Computed values

* tetragonal aluminum titanium nitride (AlTi7N8) (P4/mmm): r²SCAN net moment per formula unit 0.00 μB
* triclinic calcium yttrium antimonide (Ca3Y2Sb4) (P-1): r²SCAN total spin moment 0.00 μB per formula unit
* monoclinic magnesium mercury telluride (Mg2HgTe3) (Cc): HSE06 net magnetic moment 0.00 μB/formula unit
* cubic iron cobalt gallium silicide (Fe4Co8Ga3Si) (Pm-3m): r²SCAN net moment 21.08 μB/formula unit